When Ca4Au3As (I4/mmm) is calculated with r²SCAN, the mean Bader charge (Ca) is 1.40 e, the mean Bader charge (Au) is -1.32 e and the mean Bader charge (As) is -1.65 e.
When CsRb₃K₂F₆ (cesium rubidium potassium fluoride) (C2/m, no. 12) is calculated with r²SCAN, the electron density of states mass is 0.49 m_e, the effective density of conduction states at 300 K is 8.6e+18 per cm³, the distance to the next conduction band is 1.64 eV, the hole mass is 4.6 m_e, the hole density of states mass is 22 m_e and the effective density of valence states at 300 K is 2.6e+21 per cm³.
When a neutral vacancy on the Zr sublattice (VZr) (site 2 of 2) in Zr₂Ti₃NbN₆ (zirconium titanium niobium nitride) (Pmm2, no. 25) (48-site supercell, all Δμ = 0 relative to the elemental phases) is calculated with PBEsol, the defect formation energy is 3.78 eV.
We ran r²SCAN on intermetallic LaAu₅Zn (I-4m2, no. 119) and found that its states at the Fermi level is 0.36 per eV per atom.
When intermetallic La₃Ni₆Zn₅ (Immm, no. 71) is calculated with r²SCAN, the electrons per atom (filled shells, La 5d) is 2.8, the band centre from the Fermi level (filled shells, La 5d) is -2.56 eV, the electrons per atom (filled shells, La 4f) is 0.2, the band centre from the Fermi level (filled shells, La 4f) is -1.64 eV, the electrons per atom (filled shells, Ni 3d) is 8.9 and the band centre from the Fermi level (filled shells, Ni 3d) is -1.79 eV.
When InAlTe₃ (indium aluminum telluride) (P2₁/c, no. 14) is calculated with r²SCAN+rVV10, the distance to the next valence band is 0.00 eV.
When tetragonal ZrO₂ (under +4.5% shear between [100] and [001]) is calculated with LDA, the energy relative to the unstrained cell is 3.216 meV/atom and the shear stress is 2.066 GPa.
We ran r²SCAN and r²SCAN+rVV10 on CsErSiS₄ (P2₁2₁2₁, no. 19) (remark: signs depend on the cell's orientation) and found that its electrons' part of the Pockels coefficient (r52) is 0.16 pm/V, its electrons' part of the Pockels coefficient (r63) is 0.13 pm/V and its electrons' part of the Pockels coefficient (r41) is 0.16 pm/V.